Simulation summary

## Zr₃WN₆ (#45)
the study of doping limits (r2SCAN, against HSE06's band edges) results
p-type doping limit above the valence-band top: 1.43 eV
n-type doping limit below the conduction-band bottom: 0.97 eV